When N on O's site next to Si on Zr's site in monoclinic ZrO2 in P21/c is calculated with r2SCAN, the metastable trap level Et − Ev (+2/+1) is 1.47 eV, the metastable trap level Et − Ev (+1/0) is 1.73 eV and the metastable trap level Et − Ev (0/-1) is 1.27 eV.
We ran r2SCAN on C on O's site next to W on Hf's site in monoclinic HfO2 in P21/c (remark: the host may rearrange around C_O–W_Hf(+7); C_O–W_Hf(+7) may not be converged; C_O–W_Hf can rearrange into a lower defect) and found that its metastable trap level Et − Ev (+7/+6) is 0.66 eV.